We ran DFT-r2SCAN on NaAu(IO₃)₄ (No. 14) and found that its energy above the convex hull is 0.0 meV/atom, its atomization energy per atom is 2.86 eV atom⁻¹, its crystallographic density Dx is 5.56 g/cm³ and its formation energy with SOC is -0.430 eV atom⁻¹.